## 3R-WS2, conduction electrons
PBEsol on HSE06 bands with spin–orbit coupling results
remark: The mobility isn't shown to be converged with the carriers' mesh of wavevectors; Its two meshes differ by a factor of 1.5 or more, so the mobility and what follows from it may be far off; The power factor isn't converged with the carriers' mesh of wavevectors
drift mobility at 300 K: 1400 cm² V⁻¹ s⁻¹
μw (300 K): 1700 cm² V⁻¹ s⁻¹
diffusivity at 300 K: 36 cm²/s
momentum scattering time (300 K): 420 fs
300 K effective mass for conductivity calculations: 0.55 mₑ
all-valley density-of-states mass m_DOS at 300 K: 1.2 mₑ

## SnCaO3 (space group R-3), conduction electrons
PBEsol on HSE06 bands results
drift mobility along the a axis at 300 K: 160 cm² V⁻¹ s⁻¹
drift mobility along the c axis at 300 K: 120 cm² V⁻¹ s⁻¹

## ilmenite-type ZnGeO3 (space group R-3), conduction electrons
PBEsol on HSE06 bands results
drift mobility at 300 K: 260 cm² V⁻¹ s⁻¹
μw (300 K): 36 cm² V⁻¹ s⁻¹
diffusivity at 300 K: 6.7 cm²/s
momentum scattering time (300 K): 41 fs
acoustic-phonon resistivity share ρac/ρ to the nearest 5%: 0.00
300 K effective mass for conductivity calculations: 0.28 mₑ